DFT results

r2SCAN meta-GGA gives Au3 Cr1 Ti4 [P4/mmm] a titanium 3d density of states at the Fermi energy per eV per titanium atom of 0.85, a chromium 3d density of states at the Fermi energy per eV per chromium atom of 0.70 and a gold 5d density of states at the Fermi energy per eV per gold atom of 0.11.
r2SCAN meta-GGA predicts that Hf4 Rh3 Ti1 [Pmmm] has a hafnium 5d density of states at the Fermi energy per eV per hafnium atom of 0.67, a titanium 3d density of states at the Fermi energy per eV per titanium atom of 0.61 and a rhodium 4d density of states at the Fermi energy per eV per rhodium atom of 0.42.